DFT results

## Gd2WO6 (P212121)
r2SCAN+U results
conventional cell volume: 500.8 Å³
number of formula units Z: 4

## Sr5Zn (C2/m)
DFT (r2SCAN) results
unit-cell volume: 568.2 Å³
number of formula units Z: 2

## ZnBa₂O₃ (C2/c, monoclinic)
DFT (r2SCAN) results
unit cell volume: 835.9 Å³
number of atoms in the cell: 48

## discandium carbide (R3̄m, rhombohedral)
MACE-MPA-0 (machine-learned potential) results
volume of the unit cell (hexagonal axes): 156.2 Å³
number of formula units Z: 3
volume per atom: 17.36 Å³

## indium manganite (P1̄, triclinic)
r2SCAN+U results
unit cell volume: 115.9 Å³
number of atoms in the cell: 10
volume per atom: 11.59 Å³

## GaCo₂Nb (I4/mmm, tetragonal)
DFT (PBEsol) results
cell volume: 101.8 Å³
number of formula units Z: 2

## KTe₂Cl (Cmcm, orthorhombic)
optB86b-vdW results
unit cell volume (16 atoms): 509.6 Å³

## TiNiGe (Pnma)
SOGGA results
unit-cell volume (12 atoms): 160.8 Å³
volume per atom: 13.40 Å³